Simulation summary

Compound; Symmetry; Method; Computed energy band gap [eV]
Au₂Ba₄Sr; Ima2; r2SCAN meta-GGA; 0.0
Al₄GeO₁₀Zr; Amm2; HSE06 hybrid DFT; 5.8